{"compound": "ordered In0.75Al0.25N", "space_group": "Cm", "system": "interstitial zinc atom", "method": "r2SCAN", "V(host + one Zn atom) − V(host) [Å³]": 18.7, "change in total magnetic moment of the cell on adding one Zn atom [μ_B]": 0.00}